r²SCAN predicts that VNi6Pd (space group P4/mmm, no. 123) has an interband contribution to ε_2 at 0.5 eV of 90, an interband contribution to ε_2 at 0.75 eV of 79, an interband contribution to ε_2 at 1 eV of 82, an interband contribution to ε_2 at 1.25 eV of 71, an interband contribution to ε_2 at 1.5 eV of 57 and an interband contribution to ε_2 at 2 eV of 32.

r2SCAN + SOC gives electron transport in luzonite-type In0.75Ga0.25As (space group P-43m, no. 215) (remark: The undoped crystal's own electrons and holes change the coefficient by 10 μV/K or more up to 10¹⁸ per cm³ at 600 K and up to 10¹⁸ at 900 K, and the second set's often at heavier doping and lower temperature too. Those values hang on the gap, and on giving electrons and holes the same relaxation time. r2SCAN usually makes a gap too narrow. HSE06 gives these bands a gap of 0.48 eV) a Seebeck coefficient at room temperature and a carrier concentration of 1e+18 cm⁻³ of -79 uV/K and a Seebeck coefficient at room temperature and a carrier concentration of 1e+19 cm⁻³ of -33 uV/K.

r2SCAN+U gives AgFeO2 (space group C2/c, no. 15) (calculated at 300 K) a median free path ℓ of the phonons that carry heat of 11 nm, a median group velocity of heat-carrying phonons of 3.1 km/s and a median relaxation time of heat-carrying phonons of 3.5 ps.

r2SCAN+rVV10 predicts that FrHgCmSe3 (space group Cmcm) has an energy above the convex hull of 0.0 meV/atom, a crystal density of 7.76 g/cc, a total moment μ_tot of 0.00 μB per formula unit and a DFT+SOC formation energy of -1.382 eV atom⁻¹.

GGA-PBEsol gives CaAuAs (space group P63mc, no. 186) a lowest zone-centre optic mode frequency (negative when imaginary) of 54.05 1/cm.

r²SCAN predicts that Sc3InS6 (space group R3, no. 146) has an average phonon frequency of the Sc atoms of 203 1/cm, an average phonon frequency of the In atoms of 110 1/cm and an average phonon frequency of the S atoms of 231 1/cm.

r2SCAN+rVV10 predicts that ordered Sr0.5Ca0.5Bi2 (space group Pm, no. 6) has an elastic stiffness constant C11 of 70.6 GPa, an elastic stiffness constant C12 of 38.6 GPa, an elastic stiffness constant C13 of 16.0 GPa, an elastic stiffness constant C22 of 70.0 GPa, an elastic stiffness constant C23 of 25.4 GPa and an elastic stiffness constant C33 of 51.5 GPa.

r2SCAN+rVV10 predicts that YMgScSe4 (space group Imma) (remark: without LO-TO splitting) has a highest Γ-point phonon frequency of 276 1/cm.

r²SCAN gives NdNi9Si2 (space group I41/amd, no. 141) an intraband plasma frequency of 2.81 eV, an rms band velocity at the Fermi level of 2.54 ×10⁵ m/s, a figure of merit ρ_0λ of 17.9 ×10⁻¹⁶ Ω m², a minimum plasma frequency of 2.24 eV, a ħω_p (max) of 3.69 eV and an electrical resistivity times electron mean free path (ρ·λ) for transport along the best axis of 11.4 ×10⁻¹⁶ Ω m².

r2SCAN+U predicts that NaMn2ScO4 (space group R-3m, no. 166) has a formation energy from the elements of -2.6 eV atom⁻¹.

r2SCAN+U gives Sr3Fe2PtO9 (space group P-3m1) a wavelength of the dip in reflectivity of 480 nm and a R_min at the reflectivity dip of 13 %.

r²SCAN predicts that a disordered solid solution of NbRh0.25Fe0.75P (space group Pnma, no. 62) has a formation energy from the elements of -0.8 eV atom⁻¹.